Calculated properties

1. wurtzite GaN (P6<sub>3</sub>mc), Ga-site Mn complexed with Ga-site C: r²SCAN pair binding energy ((C<sub>Ga</sub>-Mn<sub>Ga</sub>)<sup>•••</sup> from C<sub>Ga</sub><sup>•</sup> + Mn<sub>Ga</sub><sup>••</sup>, > 0 is attractive) 0.24 eV, pair binding energy ((C<sub>Ga</sub>-Mn<sub>Ga</sub>)<sup>••</sup> from C<sub>Ga</sub><sup>•</sup> + Mn<sub>Ga</sub><sup>•</sup>, > 0 is attractive) 0.19 eV, pair binding energy ((C<sub>Ga</sub>-Mn<sub>Ga</sub>)<sup>•</sup> from C<sub>Ga</sub><sup>•</sup> + Mn<sub>Ga</sub><sup>×</sup>, > 0 is attractive) 0.38 eV, pair binding energy ((C<sub>Ga</sub>-Mn<sub>Ga</sub>)<sup>×</sup> from C<sub>Ga</sub><sup>•</sup> + Mn<sub>Ga</sub>′, > 0 is attractive) 0.87 eV
2. monoclinic HfO2 (P21/c), Ti on Hf's site next to interstitial O: PBE0 pair binding energy ((Ti<sub>Hf</sub>-O<sub>i</sub>)<sup>••</sup> from Ti<sub>Hf</sub><sup>×</sup> + O<sub>i</sub><sup>••</sup>, > 0 is attractive) 0.46 eV, pair binding energy ((Ti<sub>Hf</sub>-O<sub>i</sub>)<sup>•</sup> from Ti<sub>Hf</sub><sup>×</sup> + O<sub>i</sub><sup>•</sup>, > 0 is attractive) 0.34 eV, pair binding energy ((Ti<sub>Hf</sub>-O<sub>i</sub>)<sup>×</sup> from Ti<sub>Hf</sub><sup>×</sup> + O<sub>i</sub><sup>×</sup>, > 0 is attractive) 0.06 eV, pair binding energy ((Ti<sub>Hf</sub>-O<sub>i</sub>)′′ from Ti<sub>Hf</sub><sup>×</sup> + O<sub>i</sub>′′, > 0 is attractive) 0.29 eV, pair binding energy ((Ti<sub>Hf</sub>-O<sub>i</sub>)′′′ from Ti<sub>Hf</sub>′ + O<sub>i</sub>′′, > 0 is attractive) -0.06 eV, pair binding energy ((Ti<sub>Hf</sub>-O<sub>i</sub>)′′′′ from Ti<sub>Hf</sub>′′ + O<sub>i</sub>′′, > 0 is attractive) -0.30 eV
3. wurtzite ZnO (P63mc), Cl on O's site next to In on Zn's site: HSE pair binding energy (E<sub>F</sub> at the VBM, > 0 is attractive) -0.76 eV, pair binding energy (E<sub>F</sub> at midgap, > 0 is attractive) -0.76 eV, pair binding energy (E<sub>F</sub> at the CBM, > 0 is attractive) -0.76 eV, pair binding energy (neutral defects, > 0 is attractive) -0.76 eV
4. 4H-SiC (P6<sub>3</sub>mc), Si-on-C antisite complexed with a C-on-Si antisite: r²SCAN pair binding energy ((C<sub>Si</sub>-Si<sub>C</sub>)<sup>•</sup> from C<sub>Si</sub><sup>×</sup> + Si<sub>C</sub><sup>•</sup>, > 0 is attractive) 2.36 eV, pair binding energy ((C<sub>Si</sub>-Si<sub>C</sub>)<sup>×</sup> from C<sub>Si</sub><sup>×</sup> + Si<sub>C</sub><sup>×</sup>, > 0 is attractive) 2.31 eV
5. fluorite CaF<sub>2</sub>, Ca-site Y complexed with Ca-site La: HSE (remark: the host may rearrange around La_Ca–Y_Ca(0); the host may rearrange around La_Ca(-1)) pair binding energy ((La<sub>Ca</sub>-Y<sub>Ca</sub>)<sup>×</sup> from La<sub>Ca</sub>′ + Y<sub>Ca</sub><sup>•</sup>, > 0 is attractive) 0.97 eV
6. bixbyite Sc<sub>2</sub>O<sub>3</sub>, Sc-site Mg complexed with Sc-site Mg: PBE0 pair binding energy ((Mg<sub>Sc</sub>-Mg<sub>Sc</sub>)<sup>×</sup> from Mg<sub>Sc</sub><sup>×</sup> + Mg<sub>Sc</sub><sup>×</sup>, > 0 is attractive) 0.98 eV, pair binding energy ((Mg<sub>Sc</sub>-Mg<sub>Sc</sub>)′′ from Mg<sub>Sc</sub>′ + Mg<sub>Sc</sub>′, > 0 is attractive) -0.35 eV
7. ordered Hf<sub>0.5</sub>Zr<sub>0.5</sub>O<sub>2</sub> (Pc), Zr-site La complexed with Hf-site Al, an ordered alloy: r²SCAN (remark: Al_Hf–La_Zr(0) can rearrange into a lower defect; the host may rearrange around Al_Hf–La_Zr(0); Al_Hf–La_Zr can rearrange into a lower defect) pair binding energy ((Al<sub>Hf</sub>-La<sub>Zr</sub>)<sup>×</sup> from Al<sub>Hf</sub><sup>×</sup> + La<sub>Zr</sub><sup>×</sup>, > 0 is attractive) 1.06 eV
8. bromellite (BeO), missing O atom complexed with Be-site B: HSE (remark: B_Be–v_O(-5) can rearrange into a lower defect; B_Be–v_O(-5) is lower with its parts further apart; some electrons of B_Be–v_O(-5) may be the host's own; B_Be–v_O(-5) may not be converged; B_Be–v_O can rearrange into a lower defect; B_Be(-4) can rearrange into a lower defect; B_Be(-4) may not be converged; some electrons of v_O(-4) may be the host's own; v_O(-4) has rearranged away from the named sites; v_O(-4) may not be converged; the host may rearrange around v_O(-4)) pair binding energy (E<sub>F</sub> at the CBM, > 0 is attractive) -1.79 eV
9. zinc-blende InP (F-43m), missing P atom complexed with In-site Be: r²SCAN pair binding energy ((Be<sub>In</sub>-v<sub>P</sub>)<sup>••</sup> from Be<sub>In</sub>′ + v<sub>P</sub><sup>•••</sup>, > 0 is attractive) 1.23 eV, pair binding energy ((Be<sub>In</sub>-v<sub>P</sub>)<sup>×</sup> from Be<sub>In</sub>′ + v<sub>P</sub><sup>•</sup>, > 0 is attractive) 0.71 eV
10. hexagonal La<sub>2</sub>O<sub>3</sub> (P-3m1), missing La atom complexed with O-site N: r²SCAN (remark: the host may rearrange around N_O(+3); N_O(+3) may not be converged; the host may rearrange around v_La(-1)) pair binding energy ((N<sub>O</sub>-v<sub>La</sub>)<sup>••</sup> from N<sub>O</sub><sup>•••</sup> + v<sub>La</sub>′, > 0 is attractive) 4.75 eV
11. wurtzite AlN (P6<sub>3</sub>mc), Al-site Sc complexed with Al-site Mg: PBE0 pair binding energy ((Mg<sub>Al</sub>-Sc<sub>Al</sub>)<sup>×</sup> from Mg<sub>Al</sub><sup>×</sup> + Sc<sub>Al</sub><sup>×</sup>, > 0 is attractive) 0.03 eV, pair binding energy ((Mg<sub>Al</sub>-Sc<sub>Al</sub>)′ from Mg<sub>Al</sub>′ + Sc<sub>Al</sub><sup>×</sup>, > 0 is attractive) 0.01 eV
12. beta-Ga<sub>2</sub>O<sub>3</sub>, Ga-site Zr complexed with Ga-site Sn: HSE pair binding energy ((Sn<sub>Ga</sub>-Zr<sub>Ga</sub>)<sup>••</sup> from Sn<sub>Ga</sub><sup>•</sup> + Zr<sub>Ga</sub><sup>•</sup>, > 0 is attractive) -0.41 eV
13. zinc-blende Si<sub>0.5</sub>Ge<sub>0.5</sub>, missing Si atom complexed with Si-site P, an ordered alloy: HSE (remark: P_Si–v_Si(+1) can rearrange into a lower defect; P_Si–v_Si can rearrange into a lower defect; P_Si(+1) can rearrange into a lower defect) pair binding energy ((P<sub>Si</sub>-v<sub>Si</sub>)<sup>•</sup> from P<sub>Si</sub><sup>•</sup> + v<sub>Si</sub><sup>×</sup>, > 0 is attractive) 0.14 eV
14. bixbyite In<sub>2</sub>O<sub>3</sub>, interstitial H complexed with In-site W: r²SCAN pair binding energy ((W<sub>In</sub>-H<sub>i</sub>)<sup>••••</sup> from W<sub>In</sub><sup>•••</sup> + H<sub>i</sub><sup>•</sup>, > 0 is attractive) -0.91 eV
15. monoclinic ZrO<sub>2</sub>, Zr-site Si complexed with O-site N: r²SCAN pair binding energy ((N<sub>O</sub>-Si<sub>Zr</sub>)<sup>••</sup> from N<sub>O</sub><sup>••</sup> + Si<sub>Zr</sub><sup>×</sup>, > 0 is attractive) 1.71 eV, pair binding energy ((N<sub>O</sub>-Si<sub>Zr</sub>)′ from N<sub>O</sub>′ + Si<sub>Zr</sub><sup>×</sup>, > 0 is attractive) 0.40 eV
16. alpha-quartz SiO2 (P3221), C on O's site next to interstitial Li: HSE pair binding energy ((C<sub>O</sub>-Li<sub>i</sub>)<sup>×</sup> from C<sub>O</sub>′ + Li<sub>i</sub><sup>•</sup>, > 0 is attractive) 1.70 eV, pair binding energy ((C<sub>O</sub>-Li<sub>i</sub>)′ from C<sub>O</sub>′′ + Li<sub>i</sub><sup>•</sup>, > 0 is attractive) 3.05 eV